Computed values

At the PBE level, NbC on nitride planes Al·Al·Al·Al·Al·Al·Al on GaN at +0% strain, In in channel plane 2 (remark: planes in order from the GaN) shows a least buckling of a nitride plane of 0.58 Å and a depth of the electron gas of 3.98 Å.
At the DFT (PBEsol) level, δ-AuSn [P63/mmc] (-1.6% biaxial strain in the (11-20) plane) shows a calculated band gap of 0.00 eV. As measured, unstrained AuSn (B8_1, P63/mmc) has a band gap of 0 eV (a metal, no gap).
According to r2SCAN meta-GGA, K4CuSe3 [I4/m] (spin-unpolarized) has a density of 3.43 g/cm³, a cohesive energy of 2.89 eV/atom and a states at Fermi level of 0.203 per eV per atom.
According to r2SCAN meta-GGA, Li3H2F [Cmc21] has a volume of 9.8 Å³/atom.